Within r2SCAN+rVV10, trigonal CdNa2STe in P3m1 is found to have an E_hull of 1 meV/atom, an atomization energy per atom of 2.83 eV atom⁻¹, a theoretical density of 4.10 g/cm³ and a formation enthalpy with spin-orbit coupling of -0.995 eV atom⁻¹.
Within r2SCAN+rVV10, monoclinic K2Te4UY in P2/m is found to have an E_hull of 3 meV/atom, an atomization energy per atom of 4.23 eV atom⁻¹ and a theoretical density of 5.27 g/cm³.
orthorhombic AlB4H16K in Fddd was studied in r²SCAN, where its E_hull equals 0.0 meV/atom, its atomization energy per atom equals 3.25 eV atom⁻¹ and its theoretical density equals 0.96 g/cm³.
Within r2SCAN+rVV10, orthorhombic BiCl2SeTl in Cmcm is found to have an E_hull of 75 meV/atom, an atomization energy per atom of 2.96 eV atom⁻¹, a theoretical density of 6.14 g/cm³ and a formation enthalpy with spin-orbit coupling of -0.814 eV atom⁻¹.
Within r²SCAN, AlNpF6 in Fm-3m is found to have an E_hull of 113 meV/atom, an atomization energy per atom of 5.58 eV atom⁻¹ and a theoretical density of 4.48 g/cm³.
trigonal BaF6NaSc in P-31c was studied in r²SCAN, where its E_hull equals 39 meV/atom, its atomization energy per atom equals 5.34 eV atom⁻¹ and its theoretical density equals 3.47 g/cm³.
monoclinic Br4CdCsGa in P21/m was studied in r2SCAN+rVV10, where its E_hull equals 100 meV/atom, its atomization energy per atom equals 2.75 eV atom⁻¹ and its theoretical density equals 4.37 g/cm³.
Within r2SCAN+rVV10, Y2S3 in R-3c is found to have an E_hull of 31 meV/atom, an atomization energy per atom of 5.98 eV atom⁻¹ and a theoretical density of 3.62 g/cm³. When Y2S3 (P21/m) is measured, the cohesive energy is 5.91 eV per atom (heats of formation). When Y2S3 (δ, P21/m) is measured, the density is 3.87 g/cm³.
triclinic C15H9Br3N2O4S in P-1 was studied in r2SCAN+rVV10, where its E_hull equals 306 meV/atom, its atomization energy per atom equals 5.03 eV atom⁻¹ and its theoretical density equals 2.30 g/cm³.
Within r2SCAN+rVV10, triclinic C24H26N4O4 in P-1 is found to have an E_hull of 222 meV/atom, an atomization energy per atom of 4.90 eV atom⁻¹ and a theoretical density of 1.41 g/cm³.
monoclinic AsFeSe in P21/c was studied in r²SCAN, where its E_hull equals 82 meV/atom, its atomization energy per atom equals 3.56 eV atom⁻¹ and its theoretical density equals 7.40 g/cm³. In the lab, AsFeSe (P21/c) shows a density of 7.24 g/cm³ (arsenopyrite type, 298 K, X-ray density).
tetragonal ClFNa2 in P4/nmm was studied in r²SCAN, where its E_hull equals 51 meV/atom, its atomization energy per atom equals 3.56 eV atom⁻¹ and its theoretical density equals 2.31 g/cm³.
Within r²SCAN, orthorhombic BaCu in Pnma is found to have an E_hull of 46 meV/atom, an atomization energy per atom of 2.96 eV atom⁻¹ and a theoretical density of 4.74 g/cm³.
Within r2SCAN+rVV10, C24H24N2O8 in P-1 is found to have an E_hull of 171 meV/atom, an atomization energy per atom of 5.05 eV atom⁻¹ and a theoretical density of 1.51 g/cm³.
triclinic C5H4BaN2O5 in P-1 was studied in r2SCAN+rVV10, where its E_hull equals 152 meV/atom, its atomization energy per atom equals 5.34 eV atom⁻¹ and its theoretical density equals 2.85 g/cm³.
Within r²SCAN, orthorhombic CrKLiO4 in Pna21 is found to have an E_hull of 0.0 meV/atom, an atomization energy per atom of 4.62 eV atom⁻¹ and a theoretical density of 2.60 g/cm³.
Within r2SCAN+rVV10, Cs2OsO2Br4 in I4/mmm is found to have an E_hull of 33 meV/atom, an atomization energy per atom of 3.72 eV atom⁻¹, a theoretical density of 4.76 g/cm³ and a formation enthalpy with spin-orbit coupling of -1.296 eV atom⁻¹.
Within r2SCAN+rVV10, LiInHfCl6 in P-31c is found to have an E_hull of 30 meV/atom, an atomization energy per atom of 4.01 eV atom⁻¹, a theoretical density of 3.45 g/cm³ and a formation enthalpy with spin-orbit coupling of -1.911 eV atom⁻¹.
CsI3 in Pnma was studied in r2SCAN+rVV10, where its E_hull equals 0.0 meV/atom, its atomization energy per atom equals 2.24 eV atom⁻¹, its theoretical density equals 4.59 g/cm³ and its formation enthalpy with spin-orbit coupling equals -0.946 eV atom⁻¹. As measured, it has a density of 4.47 g/cm³ (orthorhombic, 298 K) and a formation enthalpy of -361 kJ/mol (orthorhombic).